First-principles data

Hf2TaC [P4/nmm]
functional: r2SCAN meta-GGA
average volume per atom: 16.5 Å3/atom

tetragonal Zn<sub>4</sub>ZrLa<sub>3</sub> [P4/mmm]
functional: r2SCAN meta-GGA
avg. Bader charge (La): 1.08 e
avg. Bader charge (Zr): 1.07 e
avg. Bader charge (Zn): -1.08 e

C9H5N [P-1], +1.5% biaxial strain in the (001) plane
functional: r2SCANh
calculated minimum direct band gap: 3.773 eV

rhombohedral Sc<sub>2</sub>CuPS<sub>2</sub> [R3m]
functional: r2SCAN meta-GGA
net magnetization: 0.00 Bohr magnetons per atom

orthorhombic GaInP<sub>2</sub>S<sub>8</sub> [P222]
functional: r2SCAN + spin-orbit coupling
SOC-induced valence-band spin splitting: 0.00 meV
conduction-band spin splitting: 0.00 meV

hexagonal Co<sub>3</sub>N [P6<sub>3</sub>22]
functional: r2SCAN meta-GGA
directionally averaged linear thermal expansion coefficient α<sub>L</sub> at 1000 K: 10.6 10⁻⁶/K
directionally averaged linear thermal expansion coefficient α<sub>L</sub> at 1300 K: 10.5 10⁻⁶/K

Mg3Sc2Ru [P4/mmm]
functional: HSE12+SOC
density of states within about 0.2 eV of the Fermi energy: 0.327 states/eV per atom

rhombohedral InSe(0001) deposited on Ho<sub>2</sub>O<sub>3</sub>(110)
functional: r2SCAN+rVV10 with HSE06 band edges
remark: 4f levels left out
valence-band edge of the film above that of the substrate: 0.682 eV
conduction-band edge of the film above that of the substrate: -3.73 eV